Calculated properties

DFT (r2SCAN) run on monoclinic Ba2VO3(PO4) (Cm) finished: distance to the next valence band = 0.22 eV
r2SCAN+rVV10 run on orthorhombic RbLiThTe3 (Cmcm) finished: distance to the next valence band = 0.00 eV
r2SCAN+rVV10 run on tetragonal Ba4SiP4 (P42/nmc) finished: distance to the next valence band = 0.00 eV
r2SCAN+rVV10 run on triclinic C11H14Ag2I3NS2 (P-1) finished: distance to the next valence band = 0.04 eV
r2SCAN+rVV10 run on orthorhombic Tl5AsS4Cl2 (Amm2) finished: distance to the next valence band = 0.30 eV
r2SCAN+rVV10 run on cubic RbNa3Pa4S12 (Im-3) finished: distance to the next valence band = 0.00 eV
DFT (r2SCAN) run on trigonal SrPdTeO6 (P312) finished: distance to the next valence band = 0.11 eV
DFT (r2SCAN) run on monoclinic YMoN3 (P21/m) finished: distance to the next valence band = 0.29 eV
r2SCAN+rVV10 run on triclinic C4H7ONICl (P-1) finished: distance to the next valence band = 0.04 eV
DFT (r2SCAN) run on rhombohedral SrCd3(CO3)4 (R32) finished: distance to the next valence band = 0.19 eV
r2SCAN+rVV10 run on monoclinic C5H10N2O (Cc) finished: distance to the next valence band = 0.00 eV
DFT (r2SCAN) run on orthorhombic SrGa2B2O7 (Cmcm) finished: distance to the next valence band = 0.00 eV
r2SCAN+rVV10 run on rhombohedral K3AgSe2 (R-3c) finished: distance to the next valence band = 0.00 eV
r2SCAN+rVV10 run on orthorhombic C8H6N2 (P212121) finished: distance to the next valence band = 0.00 eV
r2SCAN+rVV10 run on trigonal CeAs2O6F2 (P-3m1) finished: distance to the next valence band = 0.31 eV
DFT (r2SCAN) run on TlSc(SeO4)2 (C2/m) finished: distance to the next valence band = 0.31 eV